formula & space group & case & functional & remark & result \\
\hline
Ni$_5$Zr$_3$ & #63 & - & r2SCAN & - & density of electronic states at ε$_F$ 0.68 per eV per atom \\
HfVTe4 & P2/m & - & r2SCAN+rVV10 & - & d ln M/d ln V 0.28; bulk modulus B 30.0 GPa \\
BiRh$_4$Y & #216 & - & r2SCAN & - & average net Bader charge per Y atom 1.72 e; average net Bader charge per Rh atom -0.52 e; average net Bader charge per Bi atom 0.36 e \\
ilmenite-type magnesium metagermanate & #148 & - & r2SCAN & - & hole self-trapping energy 0.81 eV; STH level depth 2.14 eV \\
Mg$_2$Na$_3$SbO$_6$ & #12 & - & r2SCAN & - & formation enthalpy -2.25 eV/atom \\
Sb_Ge substitutional impurity at the NiGe(010)∥Ge(001) interface & - & 1.55·10¹⁴ at./cm² & HSE06 & a coarse k-mesh; a lone dopant may differ; an idealized interface; the same calculation in r2SCAN failed its lab check & electron barrier change due to interface doping, Φ$_{Bn}$(doped) − Φ$_{Bn}$(clean) -0.17 eV \\
sodium bismuth disulfide & #166 & - & r2SCAN shifted to the HSE06 gap with spin–orbit coupling & - & refractive index extrapolated to infinite wavelength 3.02; ε$_{inf}$ 9.15; optical constant n at 589 nm 3.79; optical birefringence (λ → ∞) 0.287; Δn at 589 nm 0.736; direct absorption onset at α = 1 μm⁻¹ 1.71 eV \\
Mn$_2$CdPbBr$_8$ & #10 & - & r2SCAN+U+rVV10 shifted to the HSE06 gap & - & refractive index extrapolated to infinite wavelength 2.08; ε$_{inf}$ 4.33; optical constant n at 589 nm 2.16; optical birefringence (λ → ∞) 0.021; Δn at 589 nm 0.013; reciprocal dispersive power 18 \\